First-principles data

r²SCAN predicts that TaZn2Ga in P4/mmm has a cell volume per atom of 14.8 Å3/atom. LDA predicts that Al3 As1 P1 Sb1 in Cm, No. 8 has a formation enthalpy of -0.39 eV atom⁻¹. r²SCAN gives Co3 Ge2 In1 in P6/mmm, No. 191 a net magnetization of 0.00 μ_B/atom. r²SCAN predicts that Bi2 Ti4 Zn1 in I4/mcm, No. 140 has a Ti 3d PDOS at EF (states/eV/Ti atom) of 0.93, a Zn 3d PDOS at EF (states/eV/Zn atom) of 0.034, a Bi 6s PDOS at EF (states/eV/Bi atom) of 0.013 and a Bi 6p PDOS at EF (states/eV/Bi atom) of 0.13. r2SCAN+rVV10 with HSE06 band edges gives I-42d CuInTe2(001) on a F-43m InAs(100) substrate, fit 2 (remark: not checked against measurements) a valence band offset ΔEv (positive if lower in InAs) of 0.48 eV and a conduction band offset ΔEc (positive if lower in InAs) of 1.02 eV. r²SCAN gives N2 O11 Sr2 Ti6 in Cm, No. 8 a distance between the nearest titanium and oxygen atoms of 1.77 Å, a distance between the nearest titanium and nitrogen atoms of 1.88 Å and a distance between the nearest strontium and oxygen atoms of 2.55 Å. r²SCAN predicts that Au2 Na1 in Fd-3m, No. 227 has a n(Au 5d) per atom summed over filled states of 9.8 and a mean energy of the filled gold 5d states measured from the Fermi level of -4.49 eV. HSE06 predicts that Rb5TlF6 in C2/m has a computed Eg^dir of 6.16 eV, a bandgap calculated with spin–orbit coupling (SOC) of 5.76 eV and a computed Eg^dir (with SOC) of 5.78 eV.